First-principles data

According to SevenNet-l3i5 (machine-learned potential), Ca2TiPbO6 (space group Amm2) has a volume of the conventional unit cell of 286.3 Å³, a number of atoms in the cell of 20 and a volume per atom of 14.31 Å³.
According to PBEsol, FeAu8 (space group I4/mmm) has a volume of the conventional unit cell of 297.8 Å³ and a number of formula units Z of 2.
According to GFN1-xTB (tight binding), Mo2S3Se (space group P3m1) (remark: doubtful: it relaxed to a cell whose proportions differ from the given one's by over 8%) has a volume of the conventional unit cell of 110.7 Å³ and a number of formula units Z of 1.
At the PET-OMat-S (machine-learned potential) level, CdGaAsSe (space group R3m) shows a volume of the conventional unit cell (hexagonal axes, Z = 3) of 319.6 Å³.
At the r2SCAN+U level, Sc9W4O26 (space group C2/m) shows a volume of the conventional unit cell (Z = 2) of 914.9 Å³ and a volume per atom of 11.73 Å³.
At the r2SCAN level, V4Pd5Pt4 (space group I4/m) shows a volume of the conventional unit cell of 379.6 Å³, a number of atoms in the cell of 26 and a volume per atom of 14.60 Å³.
At the PET-MAD-S 1.6 (machine-learned potential) level, TaNb2Ge6 (space group C222) shows a volume of the conventional unit cell of 289.2 Å³ and a number of formula units Z of 2.
According to PET-OMat-S (machine-learned potential), CaPb4Te5 (space group I4/m) has a volume of the conventional unit cell (Z = 2) of 700.1 Å³.
At the r2SCAN+D3(BJ) level, magnesium metagermanate (space group Pmma) shows a volume of the conventional unit cell (Z = 2) of 111.1 Å³ and a volume per atom of 11.11 Å³.
According to PET-OMAD-S (machine-learned potential), CsCl-type SiRu (space group Pm-3m) has a volume of the conventional unit cell (Z = 1) of 24.61 Å³.
According to r2SCAN+rVV10, ZrTiWTe6 (space group P312) has a volume of the conventional unit cell (Z = 1) of 249.6 Å³.
According to r2SCAN, ZrOSe (space group P4/nmm) has a volume of the conventional unit cell of 90.12 Å³ and a number of atoms in the cell of 6.
At the PET-OMAD-S (machine-learned potential) level, TiMoAl4 (space group C2/m) shows a volume of the conventional unit cell (Z = 4) of 362.6 Å³ and a volume per atom of 15.11 Å³.
At the r2SCAN level, LuZnSn2 (space group P4/nmm) shows a volume of the conventional unit cell of 177.9 Å³ and a number of formula units Z of 2.
At the MACE-MPA-0 (machine-learned potential) level, Ni3Sn2Sb2 (space group C2/m) shows a volume of the conventional unit cell of 259.2 Å³ and a number of atoms in the cell of 14.
At the PBE+D3(BJ) level, W2SSe3 (space group P3m1) shows a volume of the conventional unit cell of 115.3 Å³ and a number of formula units Z of 1.
According to r2SCAN, VWCr (space group Cmcm) has a volume of the conventional unit cell of 162.0 Å³ and a number of atoms in the cell of 12.
At the PBE level, CoSi3BP4 (space group P1) shows a volume of the conventional unit cell of 132.9 Å³, a number of formula units Z of 1 and a volume per atom of 14.77 Å³.
According to r2SCAN, Ti9GeS16 (space group C2/m) has a volume of the conventional unit cell of 997.9 Å³ and a number of formula units Z of 2.
According to PBE, Al2B2PN3 (space group P3m1) has a volume of the conventional unit cell (8 atoms) of 79.84 Å³ and a volume per atom of 9.979 Å³.
At the PBE+U level, Co8InO13 (space group R-3) shows a volume of the conventional unit cell (hexagonal axes) of 726.7 Å³, a number of atoms in the cell of 66 and a volume per atom of 11.01 Å³.
According to PBEsol, CaPtAs2O8 (space group C2/m) has a volume of the conventional unit cell of 311.2 Å³ and a number of atoms in the cell of 24.
At the MACE-MPA-0 (machine-learned potential) level, Cs2TaBiO6 (space group Fm-3m) shows a volume of the conventional unit cell of 642.9 Å³ and a number of formula units Z of 4.
At the rigid-ion Morse (force field) level, Mg2Sn3O8 (space group C2/m) shows a volume of the conventional unit cell of 324.6 Å³ and a number of formula units Z of 2.